sodium aurate (NaAuO2) (space group Cmcm, #63); DFT (r2SCAN); isochoric heat capacity (50 K) 20.8 J/(mol K); isochoric heat capacity (100 K) 43.6 J/(mol K); isochoric heat capacity (200 K) 68.0 J/(mol K); isochoric heat capacity (298 K) 81.2 J/(mol K); isochoric heat capacity (600 K) 94.0 J/(mol K); isochoric heat capacity (1000 K) 97.6 J/(mol K)
Al$_2$TeO$_6$ (space group P4$_2$/mnm, #136); DFT (r2SCAN); isochoric heat capacity (50 K) 6.3 J/(mol K); isochoric heat capacity (100 K) 34.2 J/(mol K); isochoric heat capacity (200 K) 100.8 J/(mol K); isochoric heat capacity (298 K) 146.7 J/(mol K); isochoric heat capacity (600 K) 198.9 J/(mol K); isochoric heat capacity (1000 K) 214.2 J/(mol K)
Ag1 Cs2 Nb1 Se4 (space group No. 70); r2SCAN+rVV10; isochoric heat capacity (50 K) 107.2 J/(mol K); isochoric heat capacity (100 K) 153.6 J/(mol K); isochoric heat capacity (200 K) 183.2 J/(mol K); isochoric heat capacity (298 K) 191.2 J/(mol K); isochoric heat capacity (600 K) 197.6 J/(mol K); isochoric heat capacity (1000 K) 198.4 J/(mol K)
strontium magnesium bismuth antimonide Sr$_2$MgBiSb (space group Cmc2$_1$, #36); r2SCAN+rVV10; isochoric heat capacity (50 K) 61.0 J/(mol K); isochoric heat capacity (100 K) 97.5 J/(mol K); isochoric heat capacity (200 K) 116.0 J/(mol K); isochoric heat capacity (298 K) 120.5 J/(mol K); isochoric heat capacity (600 K) 123.5 J/(mol K); isochoric heat capacity (1000 K) 124.5 J/(mol K)
SrB$_4$S$_7$ (space group Pmn2$_1$, #31); DFT (r2SCAN); isochoric heat capacity (50 K) 34 J/(mol K); isochoric heat capacity (100 K) 90 J/(mol K); isochoric heat capacity (200 K) 172 J/(mol K); isochoric heat capacity (298 K) 221 J/(mol K); isochoric heat capacity (600 K) 274 J/(mol K); isochoric heat capacity (1000 K) 289 J/(mol K)
Mn3Si2Te6 (space group P-31c); r2SCAN+rVV10; isochoric heat capacity (50 K) 121 J/(mol K); isochoric heat capacity (100 K) 196 J/(mol K); isochoric heat capacity (200 K) 243 J/(mol K); isochoric heat capacity (298 K) 258 J/(mol K); isochoric heat capacity (600 K) 271 J/(mol K); isochoric heat capacity (1000 K) 273 J/(mol K)
ZrAgSi$_2$O$_7$ (space group C2, #5); DFT (r2SCAN); isochoric heat capacity (50 K) 33 J/(mol K); isochoric heat capacity (100 K) 80 J/(mol K); isochoric heat capacity (200 K) 148 J/(mol K); isochoric heat capacity (298 K) 189 J/(mol K); isochoric heat capacity (600 K) 243 J/(mol K); isochoric heat capacity (1000 K) 262 J/(mol K)
Ba2 Cs2 S6 U1 (space group No. 12); r2SCAN+rVV10; isochoric heat capacity (50 K) 110 J/(mol K); isochoric heat capacity (100 K) 188 J/(mol K); isochoric heat capacity (200 K) 244 J/(mol K); isochoric heat capacity (298 K) 260 J/(mol K); isochoric heat capacity (600 K) 271 J/(mol K); isochoric heat capacity (1000 K) 273 J/(mol K)
ferric titanate (Fe2TiO5) (space group C2/c, #15); r2SCAN+U; isochoric heat capacity (50 K) 14.4 J/(mol K); isochoric heat capacity (100 K) 52.0 J/(mol K); isochoric heat capacity (200 K) 117.6 J/(mol K); isochoric heat capacity (298 K) 151.2 J/(mol K); isochoric heat capacity (600 K) 184.8 J/(mol K); isochoric heat capacity (1000 K) 193.6 J/(mol K) [experimental value: Fe2TiO5 (pseudobrookite, Cmcm): heat capacity 164.3 J/(mol K) (298 K)]
LuMnO3 (space group Pnma); r2SCAN+U; isochoric heat capacity (50 K) 15.5 J/(mol K); isochoric heat capacity (100 K) 39.5 J/(mol K); isochoric heat capacity (200 K) 78.0 J/(mol K); isochoric heat capacity (298 K) 97.5 J/(mol K); isochoric heat capacity (600 K) 116.5 J/(mol K); isochoric heat capacity (1000 K) 121.5 J/(mol K)
lithium ruthenium fluoride LiRuF$_6$ (space group R-3, #148); DFT (r2SCAN); isochoric heat capacity (50 K) 32.8 J/(mol K); isochoric heat capacity (100 K) 76.8 J/(mol K); isochoric heat capacity (200 K) 132.0 J/(mol K); isochoric heat capacity (298 K) 159.2 J/(mol K); isochoric heat capacity (600 K) 187.2 J/(mol K); isochoric heat capacity (1000 K) 195.2 J/(mol K)
bismuth gallium sulfide BiGa$_2$S$_4$ (space group P4/nnc, #126); DFT (r2SCAN); isochoric heat capacity (50 K) 49.0 J/(mol K); isochoric heat capacity (100 K) 94.5 J/(mol K); isochoric heat capacity (200 K) 142.1 J/(mol K); isochoric heat capacity (298 K) 158.2 J/(mol K); isochoric heat capacity (600 K) 170.1 J/(mol K); isochoric heat capacity (1000 K) 172.9 J/(mol K)
Ba2BiFeO6 (space group Fm-3m); r2SCAN+U; isochoric heat capacity (50 K) 46 J/(mol K); isochoric heat capacity (100 K) 112 J/(mol K); isochoric heat capacity (200 K) 184 J/(mol K); isochoric heat capacity (298 K) 213 J/(mol K); isochoric heat capacity (600 K) 239 J/(mol K); isochoric heat capacity (1000 K) 246 J/(mol K)
magnesium indium tin sulfide MgIn$_4$SnS$_8$ (space group R3m, #160); DFT (r2SCAN); isochoric heat capacity (50 K) 99 J/(mol K); isochoric heat capacity (100 K) 207 J/(mol K); isochoric heat capacity (200 K) 298 J/(mol K); isochoric heat capacity (298 K) 323 J/(mol K); isochoric heat capacity (600 K) 343 J/(mol K); isochoric heat capacity (1000 K) 347 J/(mol K)
intermetallic Sr$_2$AuBi (space group Fm-3m, #225); r2SCAN+rVV10; isochoric heat capacity (50 K) 67.6 J/(mol K); isochoric heat capacity (100 K) 89.2 J/(mol K); isochoric heat capacity (200 K) 96.8 J/(mol K); isochoric heat capacity (298 K) 98.4 J/(mol K); isochoric heat capacity (600 K) 99.6 J/(mol K); isochoric heat capacity (1000 K) 99.6 J/(mol K)
ordered Sc$_2$Se$_{2.5}$S$_{0.5}$ (space group C2/m, #12); DFT (r2SCAN); isochoric heat capacity (50 K) 34.5 J/(mol K); isochoric heat capacity (100 K) 78.5 J/(mol K); isochoric heat capacity (200 K) 109.0 J/(mol K); isochoric heat capacity (298 K) 117.0 J/(mol K); isochoric heat capacity (600 K) 123.0 J/(mol K); isochoric heat capacity (1000 K) 124.0 J/(mol K)
silver fluoride Ag$_2$F$_5$ (space group C2/m, #12); DFT (r2SCAN); isochoric heat capacity (50 K) 43.4 J/(mol K); isochoric heat capacity (100 K) 87.5 J/(mol K); isochoric heat capacity (200 K) 133.0 J/(mol K); isochoric heat capacity (298 K) 151.2 J/(mol K); isochoric heat capacity (600 K) 168.0 J/(mol K); isochoric heat capacity (1000 K) 172.2 J/(mol K)
europium iridium silver hydride EuIrAgH$_6$ (space group F-43m, #216); DFT (r2SCAN); isochoric heat capacity (50 K) 48.6 J/(mol K); isochoric heat capacity (100 K) 71.1 J/(mol K); isochoric heat capacity (200 K) 95.4 J/(mol K); isochoric heat capacity (298 K) 117.0 J/(mol K); isochoric heat capacity (600 K) 164.7 J/(mol K); isochoric heat capacity (1000 K) 194.4 J/(mol K)
Ca2RuH6 (space group Fm-3m); DFT (r2SCAN); isochoric heat capacity (50 K) 16.2 J/(mol K); isochoric heat capacity (100 K) 46.8 J/(mol K); isochoric heat capacity (200 K) 81.0 J/(mol K); isochoric heat capacity (298 K) 108.9 J/(mol K); isochoric heat capacity (600 K) 163.8 J/(mol K); isochoric heat capacity (1000 K) 195.3 J/(mol K)
Sr2GdSbO6 (space group P21/c); DFT (r2SCAN); isochoric heat capacity (50 K) 42 J/(mol K); isochoric heat capacity (100 K) 101 J/(mol K); isochoric heat capacity (200 K) 170 J/(mol K); isochoric heat capacity (298 K) 203 J/(mol K); isochoric heat capacity (600 K) 235 J/(mol K); isochoric heat capacity (1000 K) 244 J/(mol K)
SrNi(SO4)2 (space group R-3); r2SCAN+U; isochoric heat capacity (50 K) 36 J/(mol K); isochoric heat capacity (100 K) 92 J/(mol K); isochoric heat capacity (200 K) 157 J/(mol K); isochoric heat capacity (298 K) 197 J/(mol K); isochoric heat capacity (600 K) 257 J/(mol K); isochoric heat capacity (1000 K) 282 J/(mol K)
strontium calcium fluoride SrCa$_2$F$_6$ (space group I4/mmm, #139); DFT (r2SCAN); isochoric heat capacity (50 K) 27.0 J/(mol K); isochoric heat capacity (100 K) 96.3 J/(mol K); isochoric heat capacity (200 K) 172.8 J/(mol K); isochoric heat capacity (298 K) 198.9 J/(mol K); isochoric heat capacity (600 K) 217.8 J/(mol K); isochoric heat capacity (1000 K) 222.3 J/(mol K)
KTeOF3 (space group P21); DFT (r2SCAN); isochoric heat capacity (50 K) 46.2 J/(mol K); isochoric heat capacity (100 K) 79.8 J/(mol K); isochoric heat capacity (200 K) 113.4 J/(mol K); isochoric heat capacity (298 K) 127.8 J/(mol K); isochoric heat capacity (600 K) 142.8 J/(mol K); isochoric heat capacity (1000 K) 147.0 J/(mol K)
cesium gadolinium cadmium telluride CsGdCdTe$_3$ (space group Cmcm, #63); r2SCAN+rVV10; isochoric heat capacity (50 K) 90.6 J/(mol K); isochoric heat capacity (100 K) 129.0 J/(mol K); isochoric heat capacity (200 K) 144.0 J/(mol K); isochoric heat capacity (298 K) 147.0 J/(mol K); isochoric heat capacity (600 K) 148.8 J/(mol K); isochoric heat capacity (1000 K) 149.4 J/(mol K)
cadmium sulphate (CdSO4) (space group Cmcm, #63); DFT (r2SCAN); isochoric heat capacity (50 K) 25.8 J/(mol K); isochoric heat capacity (100 K) 52.2 J/(mol K); isochoric heat capacity (200 K) 81.0 J/(mol K); isochoric heat capacity (298 K) 100.2 J/(mol K); isochoric heat capacity (600 K) 129.0 J/(mol K); isochoric heat capacity (1000 K) 141.0 J/(mol K) [experimental value: CdSO4 (α): heat capacity 99.6 J/(mol K) (298 K)]
wurtzite magnesium selenide (MgSe); r2SCAN+rVV10; isochoric heat capacity (50 K) 14.2 J/(mol K); isochoric heat capacity (100 K) 28.0 J/(mol K); isochoric heat capacity (200 K) 41.6 J/(mol K); isochoric heat capacity (298 K) 45.8 J/(mol K); isochoric heat capacity (600 K) 48.8 J/(mol K); isochoric heat capacity (1000 K) 49.4 J/(mol K) [experimental value: MgSe (rock salt, Fm-3m): heat capacity 47.98 J/(mol K) (298 K)]
magnesium gallium aluminum oxide MgGaAlO$_4$ (space group P4$_1$22, #91); DFT (r2SCAN); isochoric heat capacity (50 K) 5.6 J/(mol K); isochoric heat capacity (100 K) 30.1 J/(mol K); isochoric heat capacity (200 K) 86.8 J/(mol K); isochoric heat capacity (298 K) 121.1 J/(mol K); isochoric heat capacity (600 K) 157.5 J/(mol K); isochoric heat capacity (1000 K) 168.0 J/(mol K)
bismuth platinum aluminum oxide BiPtAlO$_6$ (space group P-31c, #163); DFT (r2SCAN); isochoric heat capacity (50 K) 20.7 J/(mol K); isochoric heat capacity (100 K) 58.5 J/(mol K); isochoric heat capacity (200 K) 123.3 J/(mol K); isochoric heat capacity (298 K) 162.9 J/(mol K); isochoric heat capacity (600 K) 205.2 J/(mol K); isochoric heat capacity (1000 K) 216.9 J/(mol K)
TlInS2 (space group R-3m); DFT (r2SCAN); isochoric heat capacity (50 K) 42.0 J/(mol K); isochoric heat capacity (100 K) 69.6 J/(mol K); isochoric heat capacity (200 K) 89.6 J/(mol K); isochoric heat capacity (298 K) 94.8 J/(mol K); isochoric heat capacity (600 K) 98.4 J/(mol K); isochoric heat capacity (1000 K) 99.2 J/(mol K)
strontium orthostannate (Sr2SnO4) (space group P4$_2$/ncm, #138); DFT (r2SCAN); isochoric heat capacity (50 K) 30.1 J/(mol K); isochoric heat capacity (100 K) 75.6 J/(mol K); isochoric heat capacity (200 K) 123.2 J/(mol K); isochoric heat capacity (298 K) 144.9 J/(mol K); isochoric heat capacity (600 K) 165.9 J/(mol K); isochoric heat capacity (1000 K) 171.5 J/(mol K)
Ag$_5$PS$_4$Cl$_2$ (space group Amm2, #38); DFT (r2SCAN); isochoric heat capacity (50 K) 127 J/(mol K); isochoric heat capacity (100 K) 196 J/(mol K); isochoric heat capacity (200 K) 256 J/(mol K); isochoric heat capacity (298 K) 276 J/(mol K); isochoric heat capacity (600 K) 293 J/(mol K); isochoric heat capacity (1000 K) 296 J/(mol K)
La$_2$CN$_3$Cl (space group Cmmm, #65); DFT (r2SCAN); isochoric heat capacity (50 K) 33.6 J/(mol K); isochoric heat capacity (100 K) 75.6 J/(mol K); isochoric heat capacity (200 K) 116.2 J/(mol K); isochoric heat capacity (298 K) 135.1 J/(mol K); isochoric heat capacity (600 K) 156.1 J/(mol K); isochoric heat capacity (1000 K) 165.9 J/(mol K)